Simulation summary

AsS4Tl3 fangite, at 300 K by r2SCAN+rVV10 -> lattice thermal conductivity 0.31 W/(m·K), isotopically pure lattice thermal conductivity 0.31 W/(m·K), phonon thermal conductivity κ_ph in grains of size 100 nm 0.28 W/(m·K), lattice thermal diffusivity 0.22 mm²/s, constant-volume volumetric heat capacity ρc_v 1.43 MJ/(m³ K), anharmonic phonon linewidth as a percentage of phonon frequency (weighted by heat capacity) 6.9
wurtzite magnesium monoxide (No. 186), at 300 K by r2SCAN meta-GGA -> lattice thermal conductivity κ_L in the a direction 100 W/(m·K), phonon thermal conductivity along b 100 W/(m·K), κ_L,c 130 W/(m·K) [observed: MgO (Fm-3m): thermal conductivity = 38 W/(m K) (ceramic, 298 K); MgO (cubic, Fm-3m): thermal conductivity = 36 W/(m K)]
orthorhombic Cd2F2O3Se (No. 62), at 300 K by r2SCAN meta-GGA -> lattice thermal conductivity 1.9 W/(m·K), isotopically pure lattice thermal conductivity 1.9 W/(m·K), phonon thermal conductivity κ_ph in grains of size 100 nm 1.4 W/(m·K), lattice thermal diffusivity 0.81 mm²/s, constant-volume volumetric heat capacity ρc_v 2.29 MJ/(m³ K), anharmonic phonon linewidth as a percentage of phonon frequency (weighted by heat capacity) 4.0
tetragonal AuCuIn2Te4 (No. 121), at 300 K by r2SCAN+rVV10 -> lattice thermal conductivity 0.86 W/(m·K), isotopically pure lattice thermal conductivity 0.87 W/(m·K), phonon thermal conductivity κ_ph in grains of size 100 nm 0.69 W/(m·K), lattice thermal diffusivity 0.67 mm²/s, constant-volume volumetric heat capacity ρc_v 1.29 MJ/(m³ K), anharmonic phonon linewidth as a percentage of phonon frequency (weighted by heat capacity) 5.5
monoclinic F8Ni2Sr (No. 5), at 300 K by r2SCAN+U -> lattice thermal conductivity κ_L in the a direction 1.7 W/(m·K), phonon thermal conductivity along b 2.1 W/(m·K), κ_L,c 2.6 W/(m·K)
orthorhombic Cu2EuGaO7Sr2 (No. 46), at 600 K by r2SCAN meta-GGA -> lattice thermal conductivity κ_L in the a direction 1.5 W/(m·K), phonon thermal conductivity along b 2.0 W/(m·K), κ_L,c 2.3 W/(m·K)
monoclinic CoO6Sr3Zn (No. 15), at 600 K by r2SCAN+U -> lattice thermal conductivity 2.1 W/(m·K), isotopically pure lattice thermal conductivity 2.1 W/(m·K), phonon thermal conductivity κ_ph in grains of size 100 nm 1.9 W/(m·K), lattice thermal diffusivity 0.70 mm²/s, constant-volume volumetric heat capacity ρc_v 3.05 MJ/(m³ K), anharmonic phonon linewidth as a percentage of phonon frequency (weighted by heat capacity) 6.9
monoclinic Cd3SSe2 (No. 9), at 300 K by r2SCAN+rVV10 -> lattice thermal conductivity 5.1 W/(m·K), isotopically pure lattice thermal conductivity 5.2 W/(m·K), phonon thermal conductivity κ_ph in grains of size 100 nm 2.3 W/(m·K), lattice thermal diffusivity 3.5 mm²/s, constant-volume volumetric heat capacity ρc_v 1.45 MJ/(m³ K), anharmonic phonon linewidth as a percentage of phonon frequency (weighted by heat capacity) 2.3
CaRuO3 (Cmcm), at 600 K by r2SCAN meta-GGA -> lattice thermal conductivity 8.0 W/(m·K), isotopically pure lattice thermal conductivity 8.0 W/(m·K), phonon thermal conductivity κ_ph in grains of size 100 nm 6.4 W/(m·K), lattice thermal diffusivity 2.3 mm²/s, constant-volume volumetric heat capacity ρc_v 3.47 MJ/(m³ K), anharmonic phonon linewidth as a percentage of phonon frequency (weighted by heat capacity) 2.2
monoclinic K2LiMnO4 (No. 12), at 300 K by r2SCAN+U -> lattice thermal conductivity 1.4 W/(m·K), isotopically pure lattice thermal conductivity 1.4 W/(m·K), phonon thermal conductivity κ_ph in grains of size 100 nm 1.3 W/(m·K), lattice thermal diffusivity 0.62 mm²/s, constant-volume volumetric heat capacity ρc_v 2.24 MJ/(m³ K), anharmonic phonon linewidth as a percentage of phonon frequency (weighted by heat capacity) 4.6
orthorhombic RhS3Sb (No. 62), at 600 K by r2SCAN meta-GGA -> lattice thermal conductivity κ_L in the a direction 1.2 W/(m·K), phonon thermal conductivity along b 5.3 W/(m·K), κ_L,c 1.0 W/(m·K)
Zn2P2S7 (C2), at 300 K by r2SCAN meta-GGA -> lattice thermal conductivity 4.9 W/(m·K), isotopically pure lattice thermal conductivity 5.0 W/(m·K), phonon thermal conductivity κ_ph in grains of size 100 nm 2.5 W/(m·K), lattice thermal diffusivity 3.0 mm²/s, constant-volume volumetric heat capacity ρc_v 1.63 MJ/(m³ K), anharmonic phonon linewidth as a percentage of phonon frequency (weighted by heat capacity) 1.9
orthorhombic iron cobaltite (Co2FeO4) (No. 74), at 300 K by r2SCAN+U -> lattice thermal conductivity 32 W/(m·K), isotopically pure lattice thermal conductivity 32 W/(m·K), phonon thermal conductivity κ_ph in grains of size 100 nm 13 W/(m·K), lattice thermal diffusivity 10 mm²/s, constant-volume volumetric heat capacity ρc_v 3.04 MJ/(m³ K), anharmonic phonon linewidth as a percentage of phonon frequency (weighted by heat capacity) 0.91
rhombohedral barium metatitanate, at 600 K by r2SCAN meta-GGA -> lattice thermal conductivity 3.7 W/(m·K), isotopically pure lattice thermal conductivity 3.7 W/(m·K), phonon thermal conductivity κ_ph in grains of size 100 nm 3.1 W/(m·K), lattice thermal diffusivity 1.2 mm²/s, constant-volume volumetric heat capacity ρc_v 2.99 MJ/(m³ K), anharmonic phonon linewidth as a percentage of phonon frequency (weighted by heat capacity) 5.8
monoclinic AlLaTe2 (No. 6), at 300 K by r2SCAN+rVV10 -> lattice thermal conductivity 4.9 W/(m·K), isotopically pure lattice thermal conductivity 5.1 W/(m·K), phonon thermal conductivity κ_ph in grains of size 100 nm 3.5 W/(m·K), lattice thermal diffusivity 3.6 mm²/s, constant-volume volumetric heat capacity ρc_v 1.36 MJ/(m³ K), anharmonic phonon linewidth as a percentage of phonon frequency (weighted by heat capacity) 1.2
CaSc2O4 (Pnma), at 600 K by r2SCAN meta-GGA -> lattice thermal conductivity κ_L in the a direction 2.7 W/(m·K), phonon thermal conductivity along b 5.6 W/(m·K), κ_L,c 2.8 W/(m·K)